According to DFT (r2SCAN), In3AuMg12 [P4/mmm, no. 123] has an occupation n_5d per Au atom of 9.8, an E_F-referenced center of mass of the occupied Au 5d partial DOS of -4.99 eV, an occupation n_5s per In atom of 1.7, an E_F-referenced center of mass of the occupied In 5s partial DOS of -5.60 eV, an occupation n_5p per In atom of 3.6 and an E_F-referenced center of mass of the occupied In 5p partial DOS of -2.50 eV. At the DFT (r2SCAN) level, Ag2Au3 [P4/m] shows an occupation n_4d per Ag atom of 9.9, an E_F-referenced center of mass of the occupied Ag 4d partial DOS of -4.62 eV, an occupation n_5d per Au atom of 9.8 and an E_F-referenced center of mass of the occupied Au 5d partial DOS of -4.32 eV. At the DFT (r2SCAN) level, Zn5Mn4 [I4/mmm, no. 139] shows an occupation n_3d per Mn atom of 5.7, an E_F-referenced center of mass of the occupied Mn 3d partial DOS of -3.32 eV, an occupation n_3d per Zn atom of 10 and an E_F-referenced center of mass of the occupied Zn 3d partial DOS of -7.71 eV. According to r2SCAN+rVV10, SnHg2Br8 [C2/m, no. 12] has an occupation n_5d per Hg atom of 9.9, a DOS-weighted average of E − E_VBM over occupied Hg 5d states of -5.95 eV, an occupation n_5s per Sn atom of 1.2, a DOS-weighted average of E − E_VBM over occupied Sn 5s states of -7.98 eV, an occupation n_5p per Sn atom of 1.9 and an occupation n_4p per Br atom of 5.4. At the r2SCAN+rVV10 level, C6H15BrN3NaO3 [P31c, no. 159] shows an occupation n_2p per C atom of 2.6, a DOS-weighted average of E − E_VBM over occupied C 2p states of -5.06 eV, an occupation n_2p per O atom of 4.7, a DOS-weighted average of E − E_VBM over occupied O 2p states of -3.71 eV, an occupation n_2p per N atom of 4.1 and a DOS-weighted average of E − E_VBM over occupied N 2p states of -3.81 eV. According to r2SCAN+rVV10, BiPtCa [F-43m, no. 216] has an occupation n_5d per Pt atom of 9.3, an E_F-referenced center of mass of the occupied Pt 5d partial DOS of -2.77 eV, an occupation n_6s per Bi atom of 1.8, an E_F-referenced center of mass of the occupied Bi 6s partial DOS of -10.98 eV, an occupation n_6p per Bi atom of 3.8 and an E_F-referenced center of mass of the occupied Bi 6p partial DOS of -2.63 eV. At the r2SCAN+U level, NpBa2CsO5 [Immm, no. 71] shows an occupation n_5f per Np atom of 3.6, a DOS-weighted average of E − E_VBM over occupied Np 5f states of -1.56 eV, an occupation n_2p per O atom of 4.9 and a DOS-weighted average of E − E_VBM over occupied O 2p states of -2.65 eV. At the DFT (r2SCAN) level, Pt4Mg7Ba3 [C2/m, no. 12] shows an occupation n_5p per Ba atom of 6.0, an E_F-referenced center of mass of the occupied Ba 5p partial DOS of -13.69 eV, an occupation n_5d per Pt atom of 9.5 and an E_F-referenced center of mass of the occupied Pt 5d partial DOS of -3.07 eV. According to DFT (r2SCAN), Y3Pd12Sn [P4/mmm] has an occupation n_5p per Sn atom of 2.3 and an E_F-referenced center of mass of the occupied Sn 5p partial DOS of -4.32 eV. At the DFT (r2SCAN) level, Sr5Ba2 [C2/c, no. 15] shows an occupation n_5p per Ba atom of 6.0 and an E_F-referenced center of mass of the occupied Ba 5p partial DOS of -14.57 eV. At the DFT (r2SCAN) level, AlInLi2F6 [Imm2, no. 44] shows an occupation n_5s per In atom of 1.8, a DOS-weighted average of E − E_VBM over occupied In 5s states of -1.09 eV, an occupation n_5p per In atom of 0.4, a DOS-weighted average of E − E_VBM over occupied In 5p states of -4.20 eV, an occupation n_3p per Al atom of 0.5 and a DOS-weighted average of E − E_VBM over occupied Al 3p states of -5.24 eV. At the DFT (r2SCAN) level, CrTa2YC4 [Cmcm, no. 63] shows an occupation n_4d per Y atom of 1.9, an occupation n_5d per Ta atom of 3.6, an occupation n_3d per Cr atom of 5.0, an E_F-referenced center of mass of the occupied Cr 3d partial DOS of -3.46 eV, an occupation n_2p per C atom of 3.3 and an E_F-referenced center of mass of the occupied C 2p partial DOS of -3.82 eV.